Calculated properties

LAK run on SrLa2HfO6 (space group R-3) finished: harmonic average of the effective mass of holes over crystal directions = 1.774 m_0
r2SCAN+U run on tetragonal MoNa2F6 (space group P42/mnm, no. 136) finished: occupation n_4d per Mo atom = 3.4, Mo 4d-band center vs. VBM (occupied states) = -3.81 eV, occupation n_2p per F atom = 5.6, F 2p-band center vs. VBM (occupied states) = -4.13 eV
r2SCAN+rVV10 run on orthorhombic Al4CaSe7 (space group Pmn21, no. 31) finished: E_above_hull = 60 meV per atom, cohesive energy per atom = 4.18 eV atom⁻¹, mass density = 3.62 g/cm³
r2SCAN run on cubic NbTi7N8 (space group Fm-3m, no. 225) finished: superconducting energy gap = 3.0 meV, spread in the pairing gap Δ = 37 %, London length λL = 40 nm, coherence length = 23 nm, phonon-enhanced Sommerfeld coefficient = 30 mJ/(K² mol of formula units), sum of the spin-up and spin-down DOS at the Fermi energy = 0.40 per eV per atom
HSE06 run on K2Cd2OSe2 (space group C2/m) finished: theoretical E_gap = 2.39 eV
r2SCAN+rVV10 shifted to the HSE06 gap run on triclinic C13H13ClN2OS (space group P-1, no. 2) finished: refractive index n (λ → ∞) = 1.81, clamped-ion dielectric permittivity ε(∞) = 3.27, refractive index n (λ = 589 nm) = 1.88, static electronic birefringence = 0.292, birefringence at a wavelength of 589 nm = 0.384, Abbe's number = 13
r2SCAN+rVV10 run on FeAl6(111) (Cmcm)/SiO2(001) (P41212) interface finished: shortest distance across the interface = 1.76 Å, interface dipole barrier = -2.70 eV
r2SCAN run on orthorhombic Sn2ScCa (space group Amm2, no. 38) finished: single-crystal elastic constant C11 = 104 GPa, single-crystal elastic constant C12 = 44.2 GPa, single-crystal elastic constant C13 = 24.4 GPa, single-crystal elastic constant C22 = 97.0 GPa, single-crystal elastic constant C23 = 28.4 GPa, single-crystal elastic constant C33 = 108 GPa
r2SCAN run on Li6WAs4 (space group P63mc) finished: nearest-neighbour W–As distance = 2.37 Å, nearest-neighbour Li–As distance = 2.62 Å
r2SCAN run on hexagonal Zn3PtPd2Mg3 (space group P-62m, no. 189) finished: electric field gradient Vzz at Mg = -1.47 ×10²¹ V/m², asymmetry parameter of the electric field gradient at Mg = 0.56, magnitude of e²qQ/h at the Mg site = 7.07 MHz, maximum magnesium nuclear quadrupole resonance (NQR) frequency = 2.01 MHz, electric field gradient Vzz at Pd = -5.05 ×10²¹ V/m², asymmetry parameter of the electric field gradient at Pd = 0.00
r2SCAN run on ZrNiAl (space group Pnma) finished: mean atoms-in-molecules (AIM) charge on Zr = 1.47 e, mean atoms-in-molecules (AIM) charge on Ni = -2.63 e, mean atoms-in-molecules (AIM) charge on Al = 1.16 e
r2SCAN run on chalcopyrite FeAgSe2 finished: shear modulus μ = 13 GPa, E = 37 GPa